| Crystal | Space group | Case | Method | Result |
|---|---|---|---|---|
| Cs2I4Ni | Cmmm | - | r²SCAN+U+rVV10 shifted to the HSE06 gap | calculated onset above band gap 0.12 eV; onset of direct absorption at 10 per μm 2.34 eV; direct absorption at 589 nm 0.00 per μm; efficiency of an ideal solar cell 0.5 μm thick by direct absorption 16.1 % |
| TlCo2O4 | P2/m | - | r²SCAN+SOC | magnetic anisotropy constant 0.067 MJ/m³; magnetic anisotropy energy 0.038 meV per magnetic atom |
| cubic double perovskite MoO6Sr2Zn | - | hole transport | HSE06+SOC | highest power factor over relaxation time (300 K) 70 ×10¹⁰ W/(m K² s); highest power factor over relaxation time (600 K) 120 ×10¹⁰ W/(m K² s); highest power factor over relaxation time (900 K) 150 ×10¹⁰ W/(m K² s) |
| Sr3CoRhO6 | C2/c | - | r²SCAN+U | mean on site force constant (Sr) 125 N/m; mean on site force constant (Co) 111 N/m; mean on site force constant (Rh) 559 N/m; mean on site force constant (O) 158 N/m |